{"compound": "CdTe4Zn3", "space_group": "P-43m, no. 215", "method": "TASK", "computed Eg,dir^TASK − Eg,fund^TASK [eV]": 0.00}
{"compound": "Al2CaTe4", "space_group": "P4/nbm, no. 125", "method": "r2SCAN+rVV10", "elastic shear modulus [GPa]": 17.1, "Young's modulus [GPa]": 43.3, "Poisson's ratio ν": 0.27, "crystallographic density Dx [g/cm³]": 4.59, "bulk modulus (K) [GPa]": 30.7, "AU": 1.5}
{"compound": "Br3Cu2Rb", "space_group": "Pnma, no. 62", "system": "Se_{Br} defect", "method": "the study of a defect (r2SCAN+rVV10, against HSE06's band edges)", "formation energy of the defect with the Fermi level at mid-gap, under growth conditions that favour it [eV]": 0.12}
{"compound": "Pd6AuAg", "space_group": "P4/mmm", "method": "DFT (r2SCAN)", "Hill shear modulus [GPa]": 50.62, "Hill-averaged Young's modulus [GPa]": 138.1, "elastic stiffness coefficient c11 [GPa]": 209.3, "elastic stiffness coefficient c12 [GPa]": 149.8, "elastic stiffness coefficient c13 [GPa]": 150.2, "elastic stiffness coefficient c33 [GPa]": 208.8}
{"compound": "Na3BP2", "space_group": "P21/c", "system": "Be on B's site, in the growth that favours it most", "method": "r2SCAN with HSE06 band edges", "remark": "further charges may be stable", "defect formation energy ΔHD,q (q = 0, EF = EV) [eV]": 1.21, "defect formation energy ΔHD,q (q = -1, EF = EV) [eV]": 1.94}
{"compound": "GaAs(110) with a Sb2S3(100) overlayer", "method": "r2SCAN+rVV10 with HSE06 band edges", "hole barrier from the film into the substrate [eV]": -1.39, "electron barrier from the substrate into the film [eV]": -0.909}
{"compound": "Br4ORb6", "space_group": "R-3c, no. 167", "method": "r2SCAN+rVV10", "elastic shear modulus [GPa]": 9.0, "Young's modulus [GPa]": 22.5, "Poisson's ratio ν": 0.25, "crystallographic density Dx [g/cm³]": 3.58, "bulk modulus (K) [GPa]": 14.8, "AU": 0.26}
{"compound": "As3Ba3OTa", "space_group": "Pnma, no. 62", "system": "at 300 K", "method": "r2SCAN+rVV10", "phonon thermal conductivity (κph) [W/(m·K)]": 2.0, "phonon thermal conductivity of the isotopically pure crystal [W/(m·K)]": 2.0, "lattice thermal conductivity including grain-boundary scattering (100 nm grains) [W/(m·K)]": 1.4, "phononic thermal diffusivity [mm²/s]": 1.6, "isochoric heat capacity per unit volume [MJ/(m³ K)]": 1.22, "heat-capacity-weighted phonon–phonon linewidth in per cent of frequency": 1.3}